Computed values

Compound  Space group  Functional  Magnetic moment per formula unit [μB]
Ca3Nb4O12F2  R-3m  HSE06  0.00
AlCaGeH  P3m1, trigonal  r2SCAN+rVV10  0.00